compound & symmetry & theory & remark & result \\
\hline
CaGe2Te3 & Immm, orthorhombic & MACE-MPA-0 (machine-learned potential) & - & conventional cell volume 353.5 Å³; number of atoms in the cell 12 \\
CdGaSbSe & R3m, rhombohedral & DFT (PBEsol) & - & unit cell volume (hexagonal axes, 12 atoms) 338.9 Å³ \\
CoAl2Ni & Cm, monoclinic & DFT (PBEsol) & - & cell volume V 94.60 Å³; number of formula units Z 2 \\
CaLaIr2Sn2 & P4mm & PET-MAD-S 1.6 (machine-learned potential) & - & unit cell volume 143.8 Å³; number of atoms in the cell 6; volume per atom 23.97 Å³ \\
PtGe & P63/mmc, hexagonal & OFR2 & - & cell volume V (4 atoms) 67.77 Å³; volume per atom 16.94 Å³ \\
CaCo2SiGa & I4mm & HSE06 hybrid DFT & - & volume of the conventional unit cell 156.1 Å³; number of formula units Z 2 \\
TiMo4Al & C2/m & DFT (PBEsol) & - & unit cell volume (12 atoms) 183.1 Å³ \\
Fe6BSi2 & P-62m, hexagonal & HSE06 hybrid DFT & - & volume of the unit cell 98.89 Å³; number of formula units Z 1 \\
WMoN & Imma, orthorhombic & DFT (PBEsol) & - & unit-cell volume (12 atoms) 143.2 Å³ \\
Pb2ZrTiO6 & P4/mmm, tetragonal & DFT-LDA & - & unit cell volume (10 atoms) 129.0 Å³; volume per atom 12.90 Å³ \\
Ni8Al & I4/mmm, tetragonal & PET-OMat-S (machine-learned potential) & - & volume of the conventional unit cell (Z = 2) 197.2 Å³; volume per atom 10.95 Å³ \\
Sc2AlGaO6 & R3 & DFT (PBE) & - & cell volume (hexagonal axes) 316.7 Å³; number of atoms in the cell 30 \\
PrErO3 & Pnma, orthorhombic & r2SCAN meta-GGA & - & cell volume 293.6 Å³; number of atoms in the cell 20 \\
Na3Sr3AsPSb & P-6, hexagonal & HSE06 hybrid DFT & - & unit cell volume (9 atoms) 251.1 Å³ \\
W2Mo9 & C2/m & SevenNet-l3i5 (machine-learned potential) & - & volume of the conventional unit cell (Z = 2) 351.5 Å³ \\
rutile FeF2 & P42/mnm, tetragonal & r2SCAN meta-GGA & - & unit cell volume 72.06 Å³; number of formula units Z 2 \\
RuTiO4 & Cmmm & DFT (PBEsol) & - & volume of the conventional unit cell (Z = 2) 125.4 Å³; volume per atom 10.45 Å³ \\
C4H6HgN8S2 & P21/c, monoclinic & r2SCAN+rVV10 & - & unit cell volume (42 atoms) 484.3 Å³; volume per atom 11.53 Å³ \\
VSn2Se6 & R-3, rhombohedral & DFT-LDA & not the ground state; doubtful & volume of the unit cell (hexagonal axes, Z = 3) 605.2 Å³ \\
delafossite CuInO2 & R-3m & PET-OMAD-S (machine-learned potential) & - & conventional cell volume (hexagonal axes) 163.8 Å³; number of atoms in the cell 12; volume per atom 13.65 Å³ \\
WSiC2 & P3m1, trigonal & DFT (PBE) & - & unit cell volume 46.79 Å³; number of atoms in the cell 4; volume per atom 11.70 Å³ \\
CsYSiO4 & P21/m & r2SCAN meta-GGA & - & cell volume (Z = 2) 240.9 Å³ \\
PtNiGe2 & P21/m, monoclinic & PET-OMat-S (machine-learned potential) & - & conventional cell volume (8 atoms) 122.7 Å³; volume per atom 15.34 Å³ \\
Zn2FeScO5 & P2/m, monoclinic & r2SCAN+U & - & cell volume V 417.2 Å³; number of atoms in the cell 36 \\
C6H6N4O2 & P-1, triclinic & HSE06+D3 & - & unit cell volume (Z = 2) 331.4 Å³ \\
Ti2TaNb3 & P3m1, trigonal & MACE-MPA-0 (machine-learned potential) & - & cell volume 107.4 Å³; number of formula units Z 1; volume per atom 17.90 Å³ \\
Mg3Cd2ZnSe6 & P3m1, trigonal & HSE06 hybrid DFT & - & cell volume V 320.0 Å³; number of atoms in the cell 12 \\
ScNi4Ga & F-43m & r2SCAN meta-GGA & - & unit cell volume (Z = 4) 301.1 Å³; volume per atom 12.55 Å³ \\
NiPdCu2 & Fm-3m, cubic & r2SCAN meta-GGA & - & unit cell volume (Z = 4) 194.6 Å³ \\
Mo3ReS8 & P-6m2, hexagonal & GFN1-xTB (tight binding) & doubtful: it relaxed to a cell whose proportions differ from the given one's by over 8% & unit cell volume 213.0 Å³; number of atoms in the cell 12 \\
GeSiAs & R-3m & r2SCAN+D4 & - & unit cell volume (hexagonal axes, 18 atoms) 408.8 Å³ \\
TiSnSe4 & Imma, orthorhombic & DFT (PBE) & - & unit cell volume 622.0 Å³; number of formula units Z 4 \\